Calculated properties

## TaVN₂ (Imm2)
MACE-MPA-0 (machine-learned potential) results
cell volume V (8 atoms): 79.72 Å³
volume per atom: 9.965 Å³